{"compound": "Mo2CuAl5", "space_group": "P4/mmm, No. 123", "method": "DFT (PBE)", "volume of the conventional unit cell [Å³]": 118.3, "number of formula units Z": 1, "volume per atom [Å³]": 14.79}
{"compound": "CaCH2S3Cl", "space_group": "C2/m, No. 12", "method": "DFT (PBEsol)", "unit cell volume [Å³]": 603.2, "number of formula units Z": 4}
{"compound": "Mg4ZnO5", "space_group": "I4/m, No. 87", "method": "r2SCAN meta-GGA", "unit cell volume [Å³]": 187.6, "number of formula units Z": 2}
{"compound": "Ag3Au2Sn", "space_group": "R32, No. 155", "method": "r2SCAN meta-GGA", "unit-cell volume (hexagonal axes, 18 atoms) [Å³]": 329.2}
{"compound": "titanium phosphide", "space_group": "Fm-3m, No. 225", "method": "PET-OMAD-S (machine-learned potential)", "volume of the conventional unit cell [Å³]": 119.8, "number of atoms in the cell": 8, "volume per atom [Å³]": 14.97}
{"compound": "NaWSbO6", "space_group": "Imma", "method": "r2SCAN meta-GGA", "unit cell volume [Å³]": 539.6, "number of formula units Z": 4}
{"compound": "NaCdAs", "space_group": "P-6m2, No. 187", "method": "DFT (PBEsol)", "unit cell volume (3 atoms) [Å³]": 77.98}
{"compound": "ScHO2", "space_group": "Cmc2_1, No. 36", "method": "r2SCAN+D3(BJ)", "volume of the unit cell [Å³]": 167.4, "number of formula units Z": 4}